First-principles data

In experiments on AlH3 (R-3c), the cohesive energy is 2.67 eV per atom. In experiments on AlH3 (α, R-3c), the density is 1.477 g/cm³. We ran r2SCAN on aluminum trihydride (Pm-3m, #221) and found that its crystallographic density D_x is 1.28 g/cm³, its decomposition energy (negative if stable) is 25 meV per atom and its atomisation energy per atom is 2.69 eV per atom. When cobalt metaborate (Imm2, #44) is calculated with r2SCAN, the crystallographic density D_x is 4.11 g/cm³ and the atomisation energy per atom is 6.22 eV per atom. When niobium(IV) oxychloride (C2/c, #15) is calculated with r2SCAN, the crystallographic density D_x is 3.49 g/cm³, the decomposition energy (negative if stable) is -38 meV per atom and the atomisation energy per atom is 5.04 eV per atom. When Br2Fr2ORb2 (I4/mmm, #139) is calculated with r2SCAN, the crystallographic density D_x is 4.67 g/cm³ and the decomposition energy (negative if stable) is 1 meV per atom. We ran r²SCAN+rVV10 on Ta9W4Os3Se2 (tantalum tungsten osmium selenide) (P4mm, #99) and found that its crystallographic density D_x is 16.69 g/cm³, its decomposition energy (negative if stable) is 102 meV per atom, its atomisation energy per atom is 8.09 eV per atom and its DOS at the Fermi level is 0.55 per eV per atom. We ran PBE on Cs2NaMn3F12 (cesium sodium manganese fluoride) (R-3, #148) and found that its crystallographic density D_x is 3.62 g/cm³, its decomposition energy (negative if stable) is -12 meV per atom and its atomisation energy per atom is 4.21 eV per atom. We ran r²SCAN+U on Mn2Fe5O12 (manganese iron oxide) (R3, #146) and found that its crystallographic density D_x is 5.14 g/cm³, its decomposition energy (negative if stable) is 71 meV per atom and its DOS at the Fermi level is 0.11 per eV per atom. When CsCl (Fm-3m) is measured, the density is 3.23 g/cm³ (halite type, high-temperature phase). We ran rev-vdW-DF2 on rock-salt caesium chloride and found that its crystallographic density D_x is 3.36 g/cm³. When CaHfMnH6 (calcium hafnium manganese hydride) (F-43m, #216) is calculated with r2SCAN, the crystallographic density D_x is 6.26 g/cm³, the atomisation energy per atom is 3.21 eV per atom and the DOS at the Fermi level is 0.259 per eV per atom. We ran r2SCAN on FORh (P4_2/m, #84) and found that its crystallographic density D_x is 6.66 g/cm³, its decomposition energy (negative if stable) is 20 meV per atom and its atomisation energy per atom is 4.33 eV per atom. We ran r²SCAN+U on NiFeCrO4 (Imma) and found that its crystallographic density D_x is 5.33 g/cm³. We ran r2SCAN on Rb2Li3GaO4 (rubidium lithium gallium oxide) (Ibam, #72) and found that its crystallographic density D_x is 4.00 g/cm³, its decomposition energy (negative if stable) is -33 meV per atom and its atomisation energy per atom is 3.98 eV per atom. When Hf2FeSi2 (hafnium iron silicide) (Immm, #71) is calculated with r2SCAN, the crystallographic density D_x is 9.94 g/cm³, the decomposition energy (negative if stable) is 9 meV per atom, the atomisation energy per atom is 6.08 eV per atom and the DOS at the Fermi level is 0.45 per eV per atom. We ran r²SCAN+D3 on NaAgBi2S4 (sodium silver bismuth sulfide) (Cmc2_1, #36) and found that its crystallographic density D_x is 5.77 g/cm³ and its decomposition energy (negative if stable) is 61 meV per atom. We ran r²SCAN+rVV10 on RbGaF4 (rubidium gallium fluoride) (Cmcm, #63) and found that its crystallographic density D_x is 4.12 g/cm³, its decomposition energy (negative if stable) is 23 meV per atom and its atomisation energy per atom is 4.28 eV per atom. When BaMnO3 (β, hexagonal, P63/mmc) is measured, the density is 6.11 g/cm³ (X-ray density). When 9R-barium manganese trioxide is calculated with r2SCAN, the crystallographic density D_x is 6.19 g/cm³, the decomposition energy (negative if stable) is -29 meV per atom and the atomisation energy per atom is 5.38 eV per atom. When BaCa3O8Si2 (P-3m1, #164) is calculated with r2SCAN, the crystallographic density D_x is 3.83 g/cm³ and the atomisation energy per atom is 6.13 eV per atom. We ran PBE on BaZrN2 (barium zirconium nitride) (P4/nmm, #129) and found that its crystallographic density D_x is 5.78 g/cm³ and its atomisation energy per atom is 5.95 eV per atom. We ran r2SCAN on intermetallic Fe2NiIrPt (Cm, #8) and found that its crystallographic density D_x is 14.12 g/cm³, its atomisation energy per atom is 5.48 eV per atom and its DOS at the Fermi level is 0.613 per eV per atom. When DyBiThO2 (dysprosium bismuth thorium oxide) (P4/nmm, #129) is calculated with r2SCAN, the crystallographic density D_x is 10.30 g/cm³ and the decomposition energy (negative if stable) is 35 meV per atom. We ran r2SCAN on Th3Fe4Si4 (thorium iron silicide) (I4/mmm, #139) (spin-paired calculation) and found that its crystallographic density D_x is 8.96 g/cm³, its atomisation energy per atom is 5.51 eV per atom and its DOS at the Fermi level is 0.425 per eV per atom. When K2Se2Te (Immm, #71) is calculated with r2SCAN, the crystallographic density D_x is 3.86 g/cm³, the decomposition energy (negative if stable) is -15 meV per atom and the atomisation energy per atom is 2.76 eV per atom. In the lab, PdO2 (rutile, P42/mnm) shows a density of 7.44 g/cm³ (powder, pycnometric). When PdO2 (P-3m1) is calculated with r²SCAN+rVV10, the crystallographic density D_x is 6.89 g/cm³ and the atomisation energy per atom is 3.86 eV per atom. We ran r²SCAN+rVV10 on KMn2SbSe (Cmcm) and found that its crystallographic density D_x is 4.40 g/cm³, its decomposition energy (negative if stable) is -21 meV per atom and its atomisation energy per atom is 3.43 eV per atom.